Computed values

PBEsol+DMFT predicts that a slab model of the (001) surface of TiTaSn (≈7 Å thick, Sn → Al substitution at the outermost Sn sites) has a γel of 14.715 mJ/(mol K²).
r²SCAN predicts that CaNbB4 (space group P6/mmm) has an energy above the convex hull of 1 meV atom⁻¹, a crystal binding energy relative to isolated atoms of 6.14 eV per atom, a Fermi-level density of states of 0.35 per eV per atom, a Sommerfeld constant without mass enhancement of 4.86 mJ/(mol K²) and a calculated density of 4.67 g/cm³.
r²SCAN gives SnSi2 (space group C2/m) a lowest Γ-point phonon frequency excluding acoustic modes (imaginary reported as negative) of 75.41 cm⁻¹, an average linear thermal expansion coefficient at room temperature of 3.680 ppm/K, a Grüneisen parameter at room temperature of 0.556, a heat capacity at constant pressure (300 K) of 64.56 J/(mol K) and an entropy at 298.15 K of 80.28 J/(mol K).
r²SCAN predicts that LaAuIn5 (space group P4/mmm) has an energy above the convex hull of 28 meV atom⁻¹, a crystal binding energy relative to isolated atoms of 3.21 eV per atom, a Fermi-level density of states of 0.40 per eV per atom, a Sommerfeld constant without mass enhancement of 6.58 mJ/(mol K²), a calculated density of 8.43 g/cm³ and an energy of formation including the spin-orbit interaction of -0.457 eV per atom.
r2SCAN+rVV10 gives elemental antimony (Sb) (space group Imm2) an energy above the convex hull of 143 meV atom⁻¹, a crystal binding energy relative to isolated atoms of 2.65 eV per atom, a Fermi-level density of states of 0.19 per eV per atom, a Sommerfeld constant without mass enhancement of 0.45 mJ/(mol K²), a calculated density of 5.98 g/cm³ and an energy of formation including the spin-orbit interaction of 0.144 eV per atom. When Sb (R-3m) is measured, the Sommerfeld coefficient is 0.11 mJ/(mol K²) (low-temperature heat capacity). When Sb (amorphous, IV explosive) is measured, the formation enthalpy is 2.54 kcal/mol (298 K). When Sb (rhombohedral, R-3m) is measured, the cohesive energy is 262.3 kJ/mol (atomisation enthalpy at 298 K). When Sb (trigonal, R-3m) is measured, the density is 6.62 g/cm³ (293 K).
r²SCAN gives NiIrCu2 (space group P4mm) an energy above the convex hull of 83 meV atom⁻¹, a crystal binding energy relative to isolated atoms of 4.82 eV per atom, a Fermi-level density of states of 0.52 per eV per atom, a Sommerfeld constant without mass enhancement of 4.88 mJ/(mol K²), a calculated density of 12.99 g/cm³ and an energy of formation including the spin-orbit interaction of 0.066 eV per atom.
r²SCAN predicts that Sc6RuAl (space group I4/mmm) has an energy above the convex hull of 89 meV atom⁻¹, a crystal binding energy relative to isolated atoms of 4.51 eV per atom, a Fermi-level density of states of 0.50 per eV per atom, a Sommerfeld constant without mass enhancement of 9.36 mJ/(mol K²) and a calculated density of 3.83 g/cm³.
r²SCAN gives chromium tetraphosphide (CrP4) (space group Cc) an energy above the convex hull of 0.0 meV atom⁻¹, a crystal binding energy relative to isolated atoms of 3.72 eV per atom, a Fermi-level density of states of 0.24 per eV per atom, a Sommerfeld constant without mass enhancement of 2.85 mJ/(mol K²) and a calculated density of 3.72 g/cm³.
r²SCAN gives HfTiPdCu (space group P4mm) an energy above the convex hull of 40 meV atom⁻¹, a crystal binding energy relative to isolated atoms of 5.14 eV per atom, a Fermi-level density of states of 0.53 per eV per atom, a Sommerfeld constant without mass enhancement of 5.04 mJ/(mol K²), a calculated density of 10.22 g/cm³ and an energy of formation including the spin-orbit interaction of -0.383 eV per atom.
r2SCAN, quasi-harmonic to first order, at constant pressure, with the electrons' part, if any predicts that chalcopyrite-type BeSiP2 has a CP (r²SCAN, T = 300 K) of 75.2 J/(mol K).
r²SCAN predicts that ScAl3N4 (space group Cm) has a Cv(50 K) of 5.6 J/(mol K), a Cv(100 K) of 29.6 J/(mol K), a Cv(200 K) of 87.2 J/(mol K), a Cv(298 K) of 128.0 J/(mol K), a Cv(600 K) of 176.0 J/(mol K) and a Cv(1000 K) of 190.4 J/(mol K).
PBEsol+DMFT predicts that CoNiZn2 (space group I4/mmm) has a γel of 9.296 mJ/(mol K²).
r2SCAN+rVV10 gives Ba3Bi2 (space group P-3m1) a phonon entropy Sph(50 K) of 71.5 J/(mol K), a phonon entropy Sph(100 K) of 144.5 J/(mol K), a phonon entropy Sph(200 K) of 227.0 J/(mol K), a phonon entropy Sph(298 K) of 276.0 J/(mol K), a phonon entropy Sph(600 K) of 362.5 J/(mol K) and a phonon entropy Sph(1000 K) of 426.0 J/(mol K).
r2SCAN+rVV10 gives amorphous Ge24Se76 (at.%) (remark: a learned potential made the glass) a phonon entropy at room temperature of 4.91 k_B per atom and a zero-point energy per atom of 28.0 meV atom⁻¹.
r2SCAN+rVV10 gives RbRhIrSb2 (space group I-4m2) an energy above the convex hull of 5 meV atom⁻¹, a crystal binding energy relative to isolated atoms of 4.41 eV per atom, a Fermi-level density of states of 0.30 per eV per atom, a Sommerfeld constant without mass enhancement of 3.50 mJ/(mol K²), a calculated density of 8.02 g/cm³ and an energy of formation including the spin-orbit interaction of -0.430 eV per atom.
r²SCAN predicts that Ni3Pt2 (space group Pm) has an energy above the convex hull of 35 meV atom⁻¹, a crystal binding energy relative to isolated atoms of 5.14 eV per atom, a Fermi-level density of states of 0.70 per eV per atom, a Sommerfeld constant without mass enhancement of 8.25 mJ/(mol K²), a calculated density of 14.71 g/cm³ and an energy of formation including the spin-orbit interaction of -0.072 eV per atom.
r2SCAN+rVV10 predicts that Zr2PI2 (space group P-3m1) has an energy above the convex hull of 0.0 meV atom⁻¹, a crystal binding energy relative to isolated atoms of 5.03 eV per atom, a Fermi-level density of states of 0.23 per eV per atom, a Sommerfeld constant without mass enhancement of 2.75 mJ/(mol K²), a calculated density of 5.83 g/cm³ and an energy of formation including the spin-orbit interaction of -1.336 eV per atom.
r²SCAN predicts that V10Mn (space group C2/m) has an energy above the convex hull of 9 meV atom⁻¹, a crystal binding energy relative to isolated atoms of 4.57 eV per atom, a Fermi-level density of states of 1.27 per eV per atom, a Sommerfeld constant without mass enhancement of 33.0 mJ/(mol K²) and a calculated density of 6.46 g/cm³.
r2SCAN+U gives EuMo(PO4)2 (space group P-1) an energy above the convex hull of 8 meV atom⁻¹, a Fermi-level density of states of 0.57 per eV per atom, a Sommerfeld constant without mass enhancement of 16.2 mJ/(mol K²) and a calculated density of 4.71 g/cm³.
r²SCAN predicts that NiRh4IrGa2 (space group P4/mmm) has an energy above the convex hull of 103 meV atom⁻¹, a crystal binding energy relative to isolated atoms of 5.21 eV per atom, a Fermi-level density of states of 0.67 per eV per atom, a Sommerfeld constant without mass enhancement of 12.72 mJ/(mol K²), a calculated density of 12.39 g/cm³ and an energy of formation including the spin-orbit interaction of -0.315 eV per atom.
r2SCAN+rVV10 predicts that BaLaCuS3 (space group Pnma) has a Cv(50 K) of 48.0 J/(mol K), a Cv(100 K) of 95.4 J/(mol K), a Cv(200 K) of 130.8 J/(mol K), a Cv(298 K) of 140.4 J/(mol K), a Cv(600 K) of 147.6 J/(mol K) and a Cv(1000 K) of 148.8 J/(mol K).
r2SCAN+rVV10 predicts that LaAuSb (space group Cm) has an energy above the convex hull of 71 meV atom⁻¹, a crystal binding energy relative to isolated atoms of 4.65 eV per atom, a Fermi-level density of states of 0.40 per eV per atom, a Sommerfeld constant without mass enhancement of 2.82 mJ/(mol K²), a calculated density of 9.35 g/cm³ and an energy of formation including the spin-orbit interaction of -1.055 eV per atom.
r²SCAN gives Mg4PdGa2 (space group Cmmm) an energy above the convex hull of 39 meV atom⁻¹, a crystal binding energy relative to isolated atoms of 2.69 eV per atom, a Fermi-level density of states of 0.26 per eV per atom, a Sommerfeld constant without mass enhancement of 4.27 mJ/(mol K²) and a calculated density of 4.33 g/cm³.
r²SCAN predicts that Pt8Al2Ge (space group C2/m) has an energy above the convex hull of 77 meV atom⁻¹, a crystal binding energy relative to isolated atoms of 5.71 eV per atom, a Fermi-level density of states of 0.38 per eV per atom, a Sommerfeld constant without mass enhancement of 9.8 mJ/(mol K²), a calculated density of 16.53 g/cm³ and an energy of formation including the spin-orbit interaction of -0.535 eV per atom.